Computed values

crystal & space group & theory & conventional cell volume [Å³] & number of formula units Z \\
\hline
Sc3AlN4 & P-6m2 & LDA & 96.78 & 1 \\